First-principles data

* trigonal LaMgPt$_{2}$Ga$_{2}$ (P$\bar{3}$m1): r2SCAN bare intraband plasma frequency ħω_p 5.13 eV, lowest of the three principal unscreened plasma energies 3.03 eV, lowest volume plasmon energy E$_{p}$ 13.75 eV, localized surface plasmon resonance quality factor −ε$_{1}$/ε$_{2}$ at 633 nm 0.39, solar absorptance of an opaque sample 39 %, visible transmittance T$_{vis}$ at a film thickness of 10 nm 40 %
* orthorhombic CoIrGe$_{2}$ (Pmn2$_{1}$), -2% [010] uniaxial strain: r2SCAN average DOS within approximately ±0.2 eV of the Fermi level 0.695 states/eV per atom, strain energy 3.201 meV/atom, stress along the uniaxial loading direction (positive for tension) -3.608 GPa